HgO6PtTe in P-31c was studied in r2SCAN+rVV10, where its magnetic moment equals 0.00 μB/formula unit.

Bi2EuIO4 in P4/mmm was studied in PBE (remark: other calculations of this phase find no net moment), where its total spin moment equals 6.0 μB per formula unit.

Within r2SCAN+rVV10, AgNaO in I4/mmm is found to have a total magnetic moment of 0.00 μB per formula unit.

VCl2 (vanadium(II) chloride) in C2/m was studied in LDA (VWN)+U, where its magnetic moment equals 0.00 μB per formula unit.

Within r2SCAN, Co2NbSi in P6_3/mmc is found to have a magnetic moment of 0.00 μB per formula unit.

Within r2SCAN, CuPdZn in Cmmm is found to have a total magnetic moment per formula unit of 0.00 Bohr magnetons.

Ba7Cu24LuO32 in Fmmm was studied in r2SCAN+U (remark: the magnetic order is undecided), where its magnetic moment equals 0.00 μB per formula unit.

Within r2SCAN+rVV10, K2OsO2(OH)4 in I4/m is found to have a total magnetic moment per formula unit of 0.00 Bohr magnetons.

TlScS2 in P63/mmc was studied in r2SCAN+rVV10, where its total magnetic moment per formula unit equals 0.00 μB.

Within PBE, PReTcV in I-4 is found to have a magnetic moment of 0.00 μB per formula unit.

Within r2SCAN+rVV10, Al2Cl7Cu in P-42_1m is found to have a magnetic moment of 0.00 μB per formula unit.

Within rev-vdW-DF2, Cr2I2OSe in Pmm2 (remark: another spin order may be lower) is found to have a total magnetic moment per formula unit of 6.01 μB.